DFT results

| compound | symmetry | case | method | net moment [μB per atom] |
|---|---|---|---|---|
| GdGa₂ intermetallic | P6/mmm | (112̄0) surface plane, 6.3 Å thick film | HSE12s | 2.5 |
| Au2Ir2Te5 | Pm | - | r2SCAN+rVV10 | 0.0 |